DFT results

| formula | space group | case | functional | mean atomic volume [Å³/atom] |
|---|---|---|---|---|
| Zr₄Te₅S | C2/m, No. 12 | -1.5% (010) biaxial strain | r²SCAN | 26.2 |